Computed values

When TiSeS4 [P2/m] (-3.6% biaxial strain in the (100) plane) is calculated with HSE06+D3, the longest distance from Se to its first shell of neighbours is 2.426 Å and the strain normal to the (100) plane is 1.778 %. We ran r2SCAN+D3(BJ) on monoclinic Ti2AsPSe8 [C2/m, no. 12] (-3.6% biaxial strain in the (001) plane) and found that its longest distance from Se to its first shell of neighbours is 2.626 Å and its strain normal to the (001) plane is 1.450 %.